Simulation summary

r2SCAN + spin-orbit coupling run on HfCuYS4 in Imma, orthorhombic (remark: The undoped crystal's own electrons and holes change the coefficient by 10 μV/K or more up to 10¹⁹ per cm³ at 600 K and up to 10²⁰ at 900 K, and the second set's often at heavier doping and lower temperature too. Those values, of which some even have their sign reversed, hang on the gap, and on giving electrons and holes the same relaxation time. r2SCAN usually makes a gap too narrow. HSE06 gives these bands a gap of 0.99 eV) finished: S_undoped(300 K) = -159 μV/K, S_undoped(600 K) = -104 μV/K, S_undoped(900 K) = -88 μV/K
r2SCAN + spin-orbit coupling run on AlTh2H4 in I4/mcm, tetragonal (remark: The undoped crystal's own electrons and holes change the coefficient by 10 μV/K or more up to 10²¹ per cm³ at 300 K, up to 10²¹ at 600 K and up to 10²¹ at 900 K, and the second set's often at heavier doping and lower temperature too. Those values hang on the overlap, and on giving electrons and holes the same relaxation time. r2SCAN can close a real gap. HSE06 gives these bands no gap) finished: Seebeck coefficient S_a of the undoped material at room temperature = 2 μV/K, Seebeck coefficient S_a of the undoped material at 600 K = 1 μV/K, Seebeck coefficient S_a of the undoped material at 900 K = -1 μV/K, c-axis Seebeck coefficient α_c (undoped, T = 300 K) = 6 μV/K, c-axis Seebeck coefficient α_c (undoped, T = 600 K) = 11 μV/K, c-axis Seebeck coefficient α_c (undoped, T = 900 K) = 8 μV/K
r2SCAN + spin-orbit coupling run on K2SiP2 in Ibam, orthorhombic finished: S_undoped(900 K) = -196 μV/K
HSE06 + spin-orbit coupling run on Bi2Co2NbSc in Pmn21, orthorhombic finished: S_undoped(600 K) = 73 μV/K
HSE06 + spin-orbit coupling run on Sn5TeS4 in C2/m finished: thermoelectric power of the undoped crystal along its least conducting principal axis at 600 K = -21 μV/K, thermoelectric power of the undoped crystal along its least conducting principal axis at 900 K = -16 μV/K
r2SCAN + spin-orbit coupling run on bismuth monotelluride (BiTe) in P-3m1, trigonal (remark: The undoped crystal's own electrons and holes change the coefficient by 10 μV/K or more up to 10²⁰ per cm³ at 300 K, up to 10²⁰ at 600 K and up to 10²⁰ at 900 K, and the second set's often at heavier doping and lower temperature too. Those values, of which some even have their sign reversed, hang on the overlap, and on giving electrons and holes the same relaxation time. r2SCAN can close a real gap. HSE06 gives these bands no gap) finished: Seebeck coefficient S_a of the undoped material at room temperature = 62 μV/K, Seebeck coefficient S_a of the undoped material at 600 K = 15 μV/K, Seebeck coefficient S_a of the undoped material at 900 K = -24 μV/K
r2SCAN + spin-orbit coupling run on indium monofluoride (InF) in P4/nmm, tetragonal (remark: The undoped crystal's own electrons and holes change the coefficient by 10 μV/K or more up to 10²¹ per cm³ at 300 K, up to 10²¹ at 600 K and up to 10²¹ at 900 K, and the second set's often at heavier doping and lower temperature too. Those values, of which some even have their sign reversed, hang on the overlap, and on giving electrons and holes the same relaxation time. r2SCAN can close a real gap. HSE06 gives these bands no gap) finished: S_undoped(300 K) = -7 μV/K, S_undoped(600 K) = -14 μV/K, S_undoped(900 K) = -21 μV/K
HSE06 + spin-orbit coupling run on SnZnSbAs in R3m, rhombohedral finished: S_undoped(300 K) = -4 μV/K, S_undoped(600 K) = -84 μV/K, S_undoped(900 K) = -90 μV/K
HSE06 + spin-orbit coupling run on FeZrTe in F-43m finished: S_undoped(900 K) = 87 μV/K
HSE06 + spin-orbit coupling run on MgCaBaSbP in Cmc21, orthorhombic finished: Seebeck coefficient S_a of the undoped material at 600 K = -434 μV/K, Seebeck coefficient S_a of the undoped material at 900 K = -312 μV/K, undoped b-axis Seebeck coefficient at 600 K = -508 μV/K, undoped b-axis Seebeck coefficient at 900 K = -307 μV/K, c-axis Seebeck coefficient α_c (undoped, T = 600 K) = 178 μV/K, c-axis Seebeck coefficient α_c (undoped, T = 900 K) = 101 μV/K
r2SCAN + spin-orbit coupling run on CaHgSn in P63mc (remark: The undoped crystal's own electrons and holes change the coefficient by 10 μV/K or more up to 10²⁰ per cm³ at 300 K, up to 10²⁰ at 600 K and up to 10²⁰ at 900 K, and the second set's often at heavier doping and lower temperature too. Those values, of which some even have their sign reversed, hang on the overlap, and on giving electrons and holes the same relaxation time. r2SCAN can close a real gap. HSE06 gives these bands no gap) finished: Seebeck coefficient S_a of the undoped material at room temperature = -48 μV/K, Seebeck coefficient S_a of the undoped material at 600 K = -65 μV/K, Seebeck coefficient S_a of the undoped material at 900 K = -74 μV/K, c-axis Seebeck coefficient α_c (undoped, T = 300 K) = -17 μV/K, c-axis Seebeck coefficient α_c (undoped, T = 600 K) = -22 μV/K, c-axis Seebeck coefficient α_c (undoped, T = 900 K) = -22 μV/K
r2SCAN + spin-orbit coupling run on SnHgCu2Te2Se2 in C2, monoclinic (remark: The undoped crystal's own electrons and holes change the coefficient by 10 μV/K or more up to 10¹⁹ per cm³ at 300 K, up to 10²⁰ at 600 K and up to 10²⁰ at 900 K, and the second set's often at heavier doping and lower temperature too. Those values, of which some even have their sign reversed, hang on the overlap, and on giving electrons and holes the same relaxation time. r2SCAN can close a real gap. HSE06 gives these bands a gap of 0.27 eV) finished: thermoelectric power of the undoped crystal along its least conducting principal axis at room temperature = -40 μV/K, thermoelectric power of the undoped crystal along its least conducting principal axis at 600 K = -41 μV/K, thermoelectric power of the undoped crystal along its least conducting principal axis at 900 K = -36 μV/K
HSE06 + spin-orbit coupling run on BiBa6P3 in P21/m, monoclinic finished: intrinsic thermopower along the most conductive direction at 600 K = 283 μV/K, intrinsic thermopower along the most conductive direction at 900 K = 275 μV/K, undoped Seebeck coefficient along the second-best conducting direction at 600 K = -682 μV/K, undoped Seebeck coefficient along the second-best conducting direction at 900 K = -527 μV/K, thermoelectric power of the undoped crystal along its least conducting principal axis at 600 K = -642 μV/K, thermoelectric power of the undoped crystal along its least conducting principal axis at 900 K = -492 μV/K
r2SCAN + spin-orbit coupling run on orthorhombic zinc monoantimonide (remark: The undoped crystal's own electrons and holes change the coefficient by 10 μV/K or more up to 10¹⁹ per cm³ at 600 K and up to 10¹⁹ at 900 K, and the second set's often at heavier doping and lower temperature too. Those values, of which some even have their sign reversed, hang on the gap, and on giving electrons and holes the same relaxation time. r2SCAN usually makes a gap too narrow. HSE06 gives these bands a gap of 0.57 eV) finished: c-axis Seebeck coefficient α_c (undoped, T = 300 K) = 39 μV/K, c-axis Seebeck coefficient α_c (undoped, T = 600 K) = 24 μV/K, c-axis Seebeck coefficient α_c (undoped, T = 900 K) = 23 μV/K
r2SCAN + spin-orbit coupling run on Ag2SiTe3 in Cmc21 (remark: The undoped crystal's own electrons and holes change the coefficient by 10 μV/K or more up to 10¹⁹ per cm³ at 900 K, and the second set's often at heavier doping and lower temperature too. Those values hang on the gap, and on giving electrons and holes the same relaxation time. r2SCAN usually makes a gap too narrow. HSE06 gives these bands a gap of 1.12 eV) finished: S_undoped(600 K) = -37 μV/K, S_undoped(900 K) = 33 μV/K
HSE06 + spin-orbit coupling run on PtScP in Pnma, orthorhombic finished: S_undoped(300 K) = -7 μV/K, S_undoped(600 K) = -16 μV/K, S_undoped(900 K) = -22 μV/K
HSE06 + spin-orbit coupling run on Ca5P8 in C2/m, monoclinic finished: intrinsic thermopower along the most conductive direction at 900 K = -544 μV/K, undoped Seebeck coefficient along the second-best conducting direction at 900 K = -336 μV/K, thermoelectric power of the undoped crystal along its least conducting principal axis at 900 K = -377 μV/K
r2SCAN + spin-orbit coupling run on NiNbB2 in Pnma, orthorhombic (remark: The undoped crystal's own electrons and holes change the coefficient by 10 μV/K or more up to 10²¹ per cm³ at 300 K, up to 10²¹ at 600 K and up to 10²¹ at 900 K, and the second set's often at heavier doping and lower temperature too. Those values, of which some even have their sign reversed, hang on the overlap, and on giving electrons and holes the same relaxation time. r2SCAN can close a real gap) finished: Seebeck coefficient S_a of the undoped material at 900 K = -13 μV/K, undoped b-axis Seebeck coefficient at room temperature = -1 μV/K
r2SCAN + spin-orbit coupling run on Bi3Ba4NaO12 in Im-3m, cubic (remark: The undoped crystal's own electrons and holes change the coefficient by 10 μV/K or more up to 10¹⁸ per cm³ at 900 K, and the second set's often at heavier doping and lower temperature too. Those values hang on the gap, and on giving electrons and holes the same relaxation time. r2SCAN usually makes a gap too narrow. HSE06 gives these bands a gap of 2.13 eV) finished: S_undoped(900 K) = -515 μV/K
HSE06 + spin-orbit coupling run on Bi3InSn2Se8 in C2/m finished: thermoelectric power of the undoped crystal along its least conducting principal axis at room temperature = 273 μV/K, thermoelectric power of the undoped crystal along its least conducting principal axis at 600 K = 240 μV/K, thermoelectric power of the undoped crystal along its least conducting principal axis at 900 K = 235 μV/K
r2SCAN + spin-orbit coupling run on TiGeO4 in Cmmm, orthorhombic finished: Seebeck coefficient S_a of the undoped material at 900 K = -295 μV/K, c-axis Seebeck coefficient α_c (undoped, T = 900 K) = -694 μV/K
HSE06 + spin-orbit coupling run on WRh2O6 in P42/mnm, tetragonal finished: Seebeck coefficient S_a of the undoped material at 900 K = -476 μV/K, c-axis Seebeck coefficient α_c (undoped, T = 900 K) = -321 μV/K
r2SCAN + spin-orbit coupling run on ordered HgSe0.5S0.5 in I-42d, tetragonal (remark: The undoped crystal's own electrons and holes change the coefficient by 10 μV/K or more up to 10¹⁹ per cm³ at 300 K, up to 10²⁰ at 600 K and up to 10²⁰ at 900 K, and the second set's often at heavier doping and lower temperature too. Those values, of which some even have their sign reversed, hang on the gap, and on giving electrons and holes the same relaxation time. r2SCAN can close a real gap. HSE06 gives these bands a gap of 0.01 eV) finished: S_undoped(300 K) = -51 μV/K, S_undoped(600 K) = -39 μV/K, S_undoped(900 K) = -31 μV/K
HSE06 + spin-orbit coupling run on TaSnO3 in C2, monoclinic finished: thermoelectric power of the undoped crystal along its least conducting principal axis at room temperature = 71 μV/K, thermoelectric power of the undoped crystal along its least conducting principal axis at 600 K = 45 μV/K, thermoelectric power of the undoped crystal along its least conducting principal axis at 900 K = 41 μV/K